Calculated properties

BaPt$_{2}$In$_{5}$ (Immm, no. 71) was studied in r2SCAN meta-GGA, where its volume of the conventional unit cell (Z = 2) equals 391.5 Å³.
Within SG4, MgBeSnPbP$_{4}$ (I-4, no. 82) is found to have a cell volume (Z = 2) of 358.1 Å³.
ordered Ga$_{0.5}$Al$_{0.5}$N (P3m1, no. 156) was studied in PET-MAD-S 1.6 (machine-learned potential), where its volume of the conventional unit cell (8 atoms) equals 87.21 Å³.
lithium lutetium fluoride (I4$_{1}$/a, no. 88) was studied in DFT (PBEsol), where its cell volume V equals 274.8 Å³ and its number of formula units Z equals 4.
Within OFR2, TaRu (Cmcm, no. 63) is found to have a conventional cell volume of 127.6 Å³ and a number of formula units Z of 4.
CaHfNi10 (P6/mmm) was studied in DFT (PBEsol), where its unit-cell volume equals 151.1 Å³, its number of atoms in the cell equals 12 and its volume per atom equals 12.59 Å³.
CsTlSe (P4/nmm) was studied in r²SCAN+rVV10, where its unit cell volume equals 225.0 Å³ and its number of atoms in the cell equals 6.
magnesium boron nitride (P4/mmm, no. 123) was studied in r2SCAN meta-GGA, where its volume of the conventional unit cell equals 74.30 Å³ and its number of formula units Z equals 1.
Hg$_{2}$Zn$_{3}$S$_{3}$Te$_{2}$ (R3m, no. 160) was studied in r2SCAN meta-GGA, where its volume of the conventional unit cell (hexagonal axes) equals 765.0 Å³ and its number of formula units Z equals 3.
Within r2SCAN meta-GGA, Sc$_{5}$Te (P4/mmm, no. 123) is found to have a cell volume V (Z = 1) of 143.9 Å³.
CdHgTe2 (Pmn21) was studied in PET-MAD-S 1.6 (machine-learned potential), where its cell volume equals 283.2 Å³ and its number of formula units Z equals 2.
B$_{2}$PN (P-4m2, no. 115) was studied in PET-MAD-S 1.6 (machine-learned potential), where its unit cell volume equals 35.17 Å³ and its number of formula units Z equals 1.
Within DFT (PBE), gadolinium chromite (Pnma, no. 62) is found to have a unit cell volume (20 atoms) of 226.4 Å³.
C$_{6}$H$_{6}$Br$_{2}$As$_{2}$O (P-1, no. 2) was studied in r²SCAN+D3(BJ), where its unit cell volume (34 atoms) equals 506.8 Å³.
AgBC$_{4}$P$_{3}$N (R3m, no. 160) was studied in DFT (PBEsol), where its unit cell volume (hexagonal axes, Z = 3) equals 723.8 Å³.
Within HSE06 hybrid DFT, tantalum hemicarbide (P-31m, no. 162) is found to have a volume of the conventional unit cell of 123.4 Å³ and a number of formula units Z of 3.
H$_{3}$SBr (R3m, no. 160) was studied in DFT-LDA (remark: doubtful: it relaxed to a cell whose proportions differ from the given one's by over 8%), where its cell volume V (hexagonal axes) equals 205.1 Å³, its number of atoms in the cell equals 15 and its volume per atom equals 13.67 Å³.
Within r2SCAN meta-GGA, Na$_{3}$Ga$_{3}$Te$_{2}$O$_{12}$ (P2, no. 3) is found to have a volume of the conventional unit cell of 255.2 Å³ and a number of formula units Z of 1.
Within r2SCAN meta-GGA, MgY$_{2}$Ag (Amm2, no. 38) is found to have a cell volume V (Z = 2) of 210.3 Å³ and a volume per atom of 26.28 Å³.
Within revTPSS, iron tetraboride (Pnnm, no. 58) is found to have a unit cell volume (Z = 2) of 70.34 Å³.
Within SevenNet-0 (machine-learned potential), Cu$_{5}$Sn (R32, no. 155) is found to have a conventional cell volume (hexagonal axes, 18 atoms) of 245.5 Å³.
Within r2SCAN meta-GGA, L12 Ni$_{3}$Fe is found to have a cell volume V (Z = 1) of 43.36 Å³.
Within SevenNet-0 (machine-learned potential), Mg3As2 (Pn-3m) is found to have a cell volume V (10 atoms) of 240.8 Å³.
Within PET-MAD-S 1.6 (machine-learned potential), Mg$_{2}$AgAu$_{3}$Zn$_{10}$ (Cm, no. 8) is found to have a unit cell volume (32 atoms) of 513.7 Å³ and a volume per atom of 16.05 Å³.
Within MACE-MPA-0 (machine-learned potential), SiSe2 (P42/mnm) is found to have a unit cell volume (Z = 2) of 141.1 Å³ and a volume per atom of 23.51 Å³.
PbNbTe6 (C2/m) was studied in r²SCAN+rVV10, where its volume of the unit cell (Z = 4) equals 998.1 Å³.
Th$_{2}$Au$_{2}$In (P4/mbm, no. 127) was studied in r2SCAN meta-GGA, where its unit cell volume equals 256.9 Å³, its number of atoms in the cell equals 10 and its volume per atom equals 25.69 Å³.
tetragonal zircon bismuth vanadate was studied in DFT (PBE), where its unit cell volume (24 atoms) equals 354.5 Å³.
Within PET-MAD-S 1.6 (machine-learned potential), WInCl$_{6}$ (F-43m, no. 216) is found to have a unit cell volume of 920.9 Å³ and a number of formula units Z of 4.
Within r2SCAN meta-GGA, AgIn (P4/mmm, no. 123) is found to have a conventional cell volume (Z = 1) of 40.87 Å³.
RaPbWO$_{6}$ (P312, no. 149) was studied in r²SCAN+rVV10, where its unit-cell volume (Z = 1) equals 151.4 Å³ and its volume per atom equals 16.82 Å³.
Pb4SSe2Te (R3m) was studied in DFT (PBEsol), where its cell volume V (hexagonal axes) equals 692.4 Å³, its number of formula units Z equals 3 and its volume per atom equals 28.85 Å³.